First-principles data

- AgCuGa4Ni6 (I4/mmm): BEEF-vdW unit cell volume (Z = 2) 306.7 Å³
- ScPdCu2Ni2 (Imm2): PBEsol unit cell volume (Z = 2) 153.5 Å³
- AlAuC2V4 (P-6m2): PBEsol unit cell volume 95.26 Å³, number of atoms in the cell 8, volume per atom 11.91 Å³
- Ag3KO6Rb2 (P2/m): PBEsol conventional cell volume 199.2 Å³, number of formula units Z 1
- CsInO2 (Pbca): r2SCAN unit cell volume (Z = 16) 1350 Å³
- CuLa2NiSb4 (P-4m2): revPBE volume of the conventional unit cell 205.8 Å³, number of formula units Z 1, volume per atom 25.72 Å³
- Pt5Ag7 (Pm): vdW-DF3-opt2 unit cell volume 194.8 Å³, number of atoms in the cell 12, volume per atom 16.23 Å³
- CdPd5 (C2/m): r2SCAN volume of the conventional unit cell (12 atoms) 186.4 Å³
- F4LiY (I41/a): vdW-DF3-opt2 unit cell volume 287.0 Å³, number of formula units Z 4
- β-Br2Sr (Fm-3m): PBEsol unit cell volume (12 atoms) 391.0 Å³, volume per atom 32.59 Å³
- ClMg2P (R3m): PET-OMat-S+D3(BJ) (machine-learned potential) unit-cell volume (hexagonal axes) 290.0 Å³, number of atoms in the cell 12
- NbPtTa4 (Amm2): MACE-MPA-0 (machine-learned potential) volume of the unit cell (Z = 2) 213.3 Å³
- CGe2Si6Sn (Cm): PBEsol cell volume (Z = 2) 392.7 Å³
- Al3N2As (P3m1): PBE unit-cell volume (6 atoms) 83.54 Å³
- Er3Cu4Ge4 (Immm): r2SCAN volume of the unit cell 374.4 Å³, number of atoms in the cell 22
- Co4Pd (Immm): PET-OMat-S (machine-learned potential) unit cell volume (10 atoms) 118.7 Å³
- half-Heusler AsHfIr: PET-OMat-S+D3(BJ) (machine-learned potential) unit-cell volume 224.5 Å³, number of atoms in the cell 12
- MoSe4Sn (P2/m): rev-vdW-DF2 unit-cell volume 141.0 Å³, number of formula units Z 1
- Co4Fe4Ni4PdPt3 (C2/m): EAM (force field) cell volume V 379.6 Å³, number of atoms in the cell 32
- CaAl3 (P63/mmc): r2SCAN cell volume (24 atoms) 487.7 Å³, volume per atom 20.32 Å³
- N5Ta3Zr2 (R-3m): PBE cell volume V (hexagonal axes, 30 atoms) 338.9 Å³
- CN4Ta3Zr2 (P3m1): WC unit cell volume (10 atoms) 113.9 Å³, volume per atom 11.39 Å³
- F5V2 (C2): r2SCAN+U unit-cell volume 338.5 Å³, number of atoms in the cell 28
- Cd4AuAl(BF4)4F12 (P-1): r2SCAN+rVV10 volume of the unit cell (Z = 1) 451.1 Å³, volume per atom 11.87 Å³
- O5W2 (C2/c): r2SCAN+U volume of the unit cell (28 atoms) 329.6 Å³
- Ru5GeSi4 (R-3m): r2SCAN volume of the conventional unit cell (hexagonal axes) 379.7 Å³, number of formula units Z 3
- Mn4Cu (R-3m): PBEsol conventional cell volume (hexagonal axes, Z = 3) 158.5 Å³, volume per atom 10.57 Å³
- Br4I2K2Te (C2/m): r2SCAN cell volume V 684.9 Å³, number of formula units Z 2
- AuPt5 (Cmmm): HISS+SOC conventional cell volume (Z = 2) 184.3 Å³
- Bi2FeLa6 (P-62m): r2SCAN (remark: doubtful) cell volume V 299.7 Å³, number of formula units Z 1
- fcc Sb (Fm-3m): LDA unit-cell volume (4 atoms) 106.8 Å³
- CsCdP (P63/mmc): r2SCAN+rVV10+SOC conventional cell volume 191.7 Å³, number of atoms in the cell 6